{"formula": "WZr2N2", "sg": "P4/nmm", "case": "(001) surface plane", "xc": "r²SCAN", "E_vac − EF [eV]": 1.58}
{"formula": "Al5Co2Li4", "sg": "Cmcm", "case": "(010) surface plane", "xc": "r²SCAN", "E_vac − EF [eV]": 3.15}
{"formula": "PtUGe", "sg": "Imm2", "case": "(101) surface plane, terminated by half a layer of Pt, with U beneath", "xc": "r²SCAN", "E_vac − EF [eV]": 3.90}
{"formula": "Ru2LaGeN", "sg": "Cmcm", "case": "(100) surface plane, thickness t = 5.9 Å", "xc": "r²SCAN", "E_vac − EF [eV]": 3.88}
{"formula": "tricopper silicide", "sg": "Pm-3m", "case": "(100) surface plane, CuSi-terminated, with 2 Cu beneath", "xc": "r²SCAN", "E_vac − EF [eV]": 4.90}
{"formula": "InZnLaCa", "sg": "F-43m", "case": "(110) surface plane, thickness t = 5.3 Å", "xc": "HISS", "E_vac − EF [eV]": 3.00}
{"formula": "Pt5Ba8", "sg": "Amm2", "case": "(031) surface plane, terminated by half a layer of Ba, with Pt and Ba beneath", "xc": "r²SCAN", "E_vac − EF [eV]": 2.30}
{"formula": "NbZr2Te6", "sg": "C2/m", "case": "ultrathin sheet, 2 layers thick", "xc": "HISS", "E_vac − EF [eV]": 4.90}